formula	space group	system	experiment	method	remark	result
Fr2AsIBr4	I4mm, tetragonal	-	-	PET-MAD-S 1.6 (machine-learned potential)	-	Voigt–Reuss–Hill shear modulus 5.28 GPa; Young's modulus E in the Hill approximation 13.86 GPa; elastic tensor component C<sub>11</sub> 16.25 GPa; elastic tensor component C<sub>12</sub> 9.07 GPa; elastic tensor component C<sub>13</sub> 10.94 GPa; elastic tensor component C<sub>33</sub> 16.35 GPa
La<sub>2</sub>Si<sub>2</sub>O<sub>7</sub>	C2/m, No. 12	at a pressure of 10 GPa	-	HSE	-	calculated minimum direct energy gap 6.521 eV; median optical transition energy 12.57 eV
Te	R-3, No. 148	H interstitial defect (H<sub>i</sub>)	-	r2SCAN+rVV10 with HSE06 band edges	-	trap level E<sub>t</sub> − E<sub>v</sub> (-/+) 0.51 eV; trap depth E<sub>c</sub> − E<sub>t</sub> (-/+) 0.39 eV
Ac<sub>3</sub>Cu<sub>2</sub>CmO<sub>8</sub>	P4mm, No. 99	-	-	r2SCAN+U	-	cell volume per atom 15 Å^3/atom
Ca2BiVO6	Cmc21	N on O's site, site 4a at 0 0.05 0.32, in the growth that favours it most	-	r2SCAN with HSE06 band edges	-	formation energy (charge 0, Fermi level at VBM) 3.74 eV; formation energy (charge -1, Fermi level at VBM) 4.60 eV
MgInBi	F-43m	-	-	r2SCAN+rVV10	-	plasmonic quality factor −ε<sub>1</sub>/ε<sub>2</sub> at 633 nm 1.4; absorptance averaged over the solar spectrum in the opaque limit 19 %; luminous transmittance T<sub>lum</sub> for a 10 nm thin film 23 %; average interband ε₂ between 800 and 2500 nm 128
MoO<sub>3</sub>(100) on a cubic LaAlO<sub>3</sub>(110) substrate	-	-	-	r2SCAN+rVV10 with HSE06 band edges	-	band offset VBM(MoO<sub>3</sub>) − VBM(LaAlO<sub>3</sub>) -1.74 eV; band offset CBM(MoO<sub>3</sub>) − CBM(LaAlO<sub>3</sub>) -3.41 eV
LaMgPd<sub>4</sub>Al<sub>2</sub>	R-3m, No. 166	-	-	r²SCAN	metallic, and in good metals electrons carry most of the heat	bulk-to-shear modulus ratio 3.19; P-wave velocity V<sub>P</sub> 4.51 km/s; shear wave velocity 2.12 km/s; average sound speed v<sub>avg</sub> 2.39 km/s; Debye temp. 272 K; κ<sub>L</sub>,min 0.71 W/mK
MgPd<sub>6</sub>Au<sub>5</sub>	Cmmm, No. 65	-	-	r²SCAN	-	g(E<sub>F</sub>) 0.28 per eV per atom
Ca3TeO6	P21/c	-	-	r²SCAN	-	electron polaron coupling constant α 2.57; polaronic binding energy of a conduction electron 163 meV; polaron mass for electrons 0.98 m_0; effective LO phonon energy ħω_LO 61 meV
Sn<sub>2</sub>Si	Imma, No. 74	-	-	r²SCAN	-	formation enthalpy 0.1 eV atom⁻¹
La<sub>2</sub>MgZnTe<sub>5</sub>	Cmc2<sub>1</sub>, No. 36	missing La atom (V<sub>La</sub>), Wyckoff 4a (0, 0.11, 0), at the chemical potential limit that most favors the defect	-	r2SCAN+rVV10 with HSE06 band edges	further charges may be stable	defect formation energy with E<sub>F</sub> halfway between the VBM and CBM 1.59 eV
CsYbSe<sub>2</sub>	P6<sub>3</sub>/mmc, No. 194	-	-	r2SCAN+rVV10	-	reflectivity (450 nm) 21 %; reflectivity (550 nm) 14 %; reflectivity (633 nm) 12 %; reflectivity (650 nm) 11 %
HgCdSe2	Pmn21	-	-	r2SCAN+rVV10	-	rate of change of the band gap with pressure 30.5 meV/GPa; calculated band gap volume deformation potential -1.63 eV; calculated logarithmic volume derivative of the minimum direct bandgap -1.63 eV; B 53.4 GPa
Rb<sub>2</sub>Sn(IO<sub>3</sub>)<sub>6</sub>	R-3, No. 148	-	-	r²SCAN	-	zz component of the Rb electric-field-gradient tensor in its principal axis system 3.00 ×10²¹ V/m²; quadrupole asymmetry parameter for rubidium 0.00; Rb quadrupolar coupling magnitude 9.70 MHz; highest pure quadrupole resonance frequency of rubidium 4.85 MHz; zz component of the Sn electric-field-gradient tensor in its principal axis system -1.22 ×10²¹ V/m²; quadrupole asymmetry parameter for tin 0.00
AgTaO3	R3c	-	AgTaO3 (perovskite type): density = 9.244 g/cm³ (X-ray cell volume)	r²SCAN	-	modulus of rigidity 74.0 GPa; E-modulus 196 GPa; lateral contraction ratio ν 0.32; ρ<sub>calc</sub> 9.23 g/cc; B 182 GPa; elastic anisotropy (universal index) 0.30